DFT results

## Ni₄Si in I4/m
r²SCAN results
principal EFG component Vzz at the Ni site: 2.42 ×10²¹ V/m²
asymmetry parameter of the electric field gradient at Ni: 0.94
size of the Ni NMR quadrupolar coupling CQ: 9.48 MHz
position of the highest-frequency peak in the nickel NQR spectrum: 5.39 MHz
principal EFG component Vzz at the Si site: 0.40 ×10²¹ V/m²
asymmetry parameter of the electric field gradient at Si: 0.00

## GdRbTeSe in R3m
r2SCAN+rVV10 results
principal EFG component Vzz at the Rb site: -4.16 ×10²¹ V/m²
asymmetry parameter of the electric field gradient at Rb: 0.00
size of the Rb NMR quadrupolar coupling CQ: 13.4 MHz
position of the highest-frequency peak in the rubidium NQR spectrum: 6.71 MHz
principal EFG component Vzz at the Gd site: 2.52 ×10²¹ V/m²
asymmetry parameter of the electric field gradient at Gd: 0.02

## AgCuCa₃ in P2₁/m
r²SCAN results
principal EFG component Vzz at the Cu site: -2.89 ×10²¹ V/m²
asymmetry parameter of the electric field gradient at Cu: 0.81
size of the Cu NMR quadrupolar coupling CQ: 15.3 MHz
position of the highest-frequency peak in the copper NQR spectrum: 8.48 MHz
principal EFG component Vzz at the Ag site: -3.42 ×10²¹ V/m²
asymmetry parameter of the electric field gradient at Ag: 0.35

## CaAu3In3 in Pmmn
r²SCAN results
principal EFG component Vzz at the Ca site: 1.20 ×10²¹ V/m²
asymmetry parameter of the electric field gradient at Ca: 0.58
size of the Ca NMR quadrupolar coupling CQ: 1.18 MHz
position of the highest-frequency peak in the calcium NQR spectrum: 0.244 MHz

## MnZr₃Hf₃Sb₂ in P-62m
r²SCAN results
principal EFG component Vzz at the Hf site: -3.84 ×10²¹ V/m²
asymmetry parameter of the electric field gradient at Hf: 0.20
size of the Hf NMR quadrupolar coupling CQ: 313 MHz
position of the highest-frequency peak in the hafnium NQR spectrum: 66.8 MHz
principal EFG component Vzz at the Zr site: -6.63 ×10²¹ V/m²
asymmetry parameter of the electric field gradient at Zr: 0.63

## Ga₄WTi₅ in P4/mmm
r²SCAN results
principal EFG component Vzz at the W site: 10.6 ×10²¹ V/m²
asymmetry parameter of the electric field gradient at W: 0.00

## VO(HPO₄)·2H₂O in P2₁/c
r2SCAN+U+rVV10 results
principal EFG component Vzz at the V site: 3.41 ×10²¹ V/m²
asymmetry parameter of the electric field gradient at V: 0.50
size of the V NMR quadrupolar coupling CQ: 4.29 MHz
position of the highest-frequency peak in the vanadium NQR spectrum: 0.896 MHz
principal EFG component Vzz at the P site: 1.99 ×10²¹ V/m²
asymmetry parameter of the electric field gradient at P: 0.38

## CuOsZr₃ in Cmcm
r²SCAN results
principal EFG component Vzz at the Cu site: -1.74 ×10²¹ V/m²
asymmetry parameter of the electric field gradient at Cu: 0.08
size of the Cu NMR quadrupolar coupling CQ: 9.26 MHz
position of the highest-frequency peak in the copper NQR spectrum: 4.63 MHz

## Zr2Co2Al in Cmmm
r²SCAN results
principal EFG component Vzz at the Zr site: 2.19 ×10²¹ V/m²
asymmetry parameter of the electric field gradient at Zr: 0.74
size of the Zr NMR quadrupolar coupling CQ: 9.33 MHz
position of the highest-frequency peak in the zirconium NQR spectrum: 2.58 MHz
principal EFG component Vzz at the Co site: 6.92 ×10²¹ V/m²
asymmetry parameter of the electric field gradient at Co: 0.65

## C16H40CuN14 in I4/m
r2SCAN+rVV10 results
principal EFG component Vzz at the Cu site: -2.41 ×10²¹ V/m²
asymmetry parameter of the electric field gradient at Cu: 0.00
size of the Cu NMR quadrupolar coupling CQ: 12.8 MHz
position of the highest-frequency peak in the copper NQR spectrum: 6.42 MHz

## Rb2TlMn2Cl7 in I4/mmm
r2SCAN+U+rVV10 results
principal EFG component Vzz at the Rb site: -1.32 ×10²¹ V/m²
asymmetry parameter of the electric field gradient at Rb: 0.00
size of the Rb NMR quadrupolar coupling CQ: 4.27 MHz
position of the highest-frequency peak in the rubidium NQR spectrum: 2.14 MHz
principal EFG component Vzz at the Tl site: 0.55 ×10²¹ V/m²
asymmetry parameter of the electric field gradient at Tl: 0.00

## Bi₂MgSrK₂ in Pmc2₁
r2SCAN+rVV10 results
principal EFG component Vzz at the Sr site: 2.22 ×10²¹ V/m²
asymmetry parameter of the electric field gradient at Sr: 0.02
size of the Sr NMR quadrupolar coupling CQ: 16.4 MHz
position of the highest-frequency peak in the strontium NQR spectrum: 2.73 MHz
principal EFG component Vzz at the Mg site: -0.72 ×10²¹ V/m²
asymmetry parameter of the electric field gradient at Mg: 0.78